We ran DFT (r2SCAN) on CoNiB in Fmmm, No. 69 and found that its compression modulus is 264 GPa.

We ran r²SCAN+U on copper titanate in C2/m, No. 12 and found that its compression modulus is 110 GPa.

We ran hybrid DFT (HSE06) on TiZrZn₂ in P4/mmm, No. 123 and found that its compression modulus is 115 GPa.

When Ta2Nb in P-3m1 is calculated with DFT (r2SCAN), the compression modulus is 194 GPa.

We ran PET-OMAD-S (machine-learned potential) on Ni₅PdSn₂ in I4/mmm, No. 139 and found that its compression modulus is 179 GPa.

We ran DFT (r2SCAN) on Ca₂Pt₂Ga in C2/c, No. 15 and found that its compression modulus is 84 GPa.

We ran DFT (r2SCAN) on MgTaF6 in P-1 and found that its compression modulus is 17 GPa.

We ran PET-OMat-S (machine-learned potential) on Gd₂YMn₄Sn₄ in Immm, No. 71 (remark: not the ground state) and found that its compression modulus is 52 GPa.

We ran DFT (r2SCAN) on Ni₇Rh in Fm3̄m, No. 225 and found that its compression modulus is 220 GPa.

We ran DFT (r2SCAN) on LiTaW3Si8N16 in R3m and found that its compression modulus is 118 GPa.

When Ti₄AuZnC₂ in P6̄m2, No. 187 is calculated with DFT (r2SCAN), the compression modulus is 149 GPa.

We ran SevenNet-0 (machine-learned potential) on Ag3InGa2Te6 in C2 and found that its compression modulus is 37 GPa.

We ran MACE-MPA-0+D3(BJ) (machine-learned potential) on GaNbO4 in I-4 and found that its compression modulus is 11 GPa.

We ran DFT (r2SCAN) on Ca₄HfO₆ in R3̄c, No. 167 and found that its compression modulus is 99 GPa.

When Rb₂Hg₃Se₂S₂ in Pbcn, No. 60 is calculated with DFT (r2SCAN), the compression modulus is 23 GPa.

When In₄Ga₃P₇ in R3m, No. 160 is calculated with PET-OMAD-S (machine-learned potential), the compression modulus is 69 GPa.

When Y2Au2Sn in P4/mbm is calculated with DFT (r2SCAN), the compression modulus is 91 GPa.

When Ca₂TiReO₆ in P2₁/c, No. 14 is calculated with DFT (r2SCAN), the compression modulus is 194 GPa.

When Nb₅VMo₄ in P4/mmm, No. 123 is calculated with DFT (r2SCAN), the compression modulus is 196 GPa.

We ran PET-OMat-S (machine-learned potential) on K₂SnI₆ in P2₁/c, No. 14 and found that its compression modulus is 6 GPa.

We ran r²SCAN+U on CrTi₂₃O₄₈ in P1, No. 1 and found that its compression modulus is 197 GPa.

When YbPdGa in Pnma, No. 62 is calculated with DFT (r2SCAN), the compression modulus is 88 GPa.

When Ir₂Ni₂GeSi in P4mm, No. 99 is calculated with DFT-PBEsol, the compression modulus is 248 GPa.

We ran DFT (r2SCAN) on Ti2RhSn in P4/mmm and found that its compression modulus is 150 GPa.